## In2Sc2N3 [#166]
r2SCAN results
volume of the conventional unit cell (hexagonal axes): 622.4 Å³
number of atoms in the cell: 42

## Cu3As [#221]
rev-vdW-DF2 results
volume of the conventional unit cell: 98.40 Å³
number of atoms in the cell: 4

## Mg3BaSe4 [#121]
HSEsol results
volume of the conventional unit cell (16 atoms): 424.3 Å³

## SnMg3Te4 [#121]
HSE06 results
volume of the conventional unit cell: 585.8 Å³
number of formula units Z: 2

## Zn4HgCdSe2Te4 [#5]
PBEsol results
volume of the conventional unit cell: 671.8 Å³
number of atoms in the cell: 24
volume per atom: 27.99 Å³

## ZnIn2SnP4 [Pmm2]
HSE06 results
volume of the conventional unit cell (Z = 1): 194.6 Å³

## Ag3Ni2Co3 [#65]
PBEsol results
volume of the conventional unit cell (16 atoms): 204.2 Å³
volume per atom: 12.76 Å³

## Y3MgN [#221]
PET-MAD-S 1.6 (machine-learned potential) results
volume of the conventional unit cell (Z = 1): 115.4 Å³
volume per atom: 23.08 Å³

## LaBO3 [Pnma]
PBE results
volume of the conventional unit cell: 253.0 Å³
number of formula units Z: 4
volume per atom: 12.65 Å³

## Sc2B3C [#44]
PET-OMAD-S (machine-learned potential) results
volume of the conventional unit cell (12 atoms): 111.0 Å³

## ZnRh4Zr2Sc [#166]
r2SCAN results
volume of the conventional unit cell (hexagonal axes, 24 atoms): 390.5 Å³

## Co6ScGe6 [#191]
r2SCAN results
volume of the conventional unit cell (13 atoms): 166.5 Å³
volume per atom: 12.81 Å³